Calculated properties

orthorhombic O4VW (space group Pmn2_1), superlattice period 2 + 2 by r2SCAN => net magnetic moment μ 0.36 μB/atom
monoclinic Ba2GeO4 (space group P2_1/m) by r2SCAN => NN Ge–O separation 1.76 Å, NN Ba–O separation 2.63 Å
ZrAl3-type InPd3 (space group I4/mmm) by r2SCAN => a 4.086 Å, c-axis lattice parameter 15.30 Å, volumetric mass density 11.28 g/cm³, average nearest-neighbor distance 2.794 Å
monoclinic Ca2In2LaNi4 (space group C2/m) by r2SCAN => main component V_zz of the EFG tensor at Ca 1.58 ×10²¹ V/m², EFG asymmetry (Ca) 1, Ca quadrupolar coupling magnitude 1.56 MHz, position of the highest-frequency peak in the calcium NQR spectrum 0.298 MHz, main component V_zz of the EFG tensor at La -5.64 ×10²¹ V/m², EFG asymmetry (La) 0.41
orthorhombic CoCr5 (space group Cmmm) by PET-OMat-S (machine-learned potential) => mean atomic volume 11.5 A^3/atom
(110)-oriented orthorhombic Al2Se3 surface (space group Imm2) by r2SCAN => γ_surf 0.45 J/m^2
NiSi0.5Ge0.5 (space group Pnma), random alloy by r2SCAN => enthalpy of mixing 10.5 meV atom⁻¹, regular-solution interaction parameter 0.084 eV per shared site, volumetric mass density 7.18 g/cm³, (V − V_Vegard)/V_Vegard 0.2 %
HfSi on an AlAs(001) substrate by r2SCAN with HSE06 band edges (remark: this method failed a lab check: a barrier's change between two contacts on one III–V crystal; this method failed a lab check: a barrier's change between two nitrides or other such compounds on Si or Ge) => φ_Bn 1.02 eV, φ_Bp 0.972 eV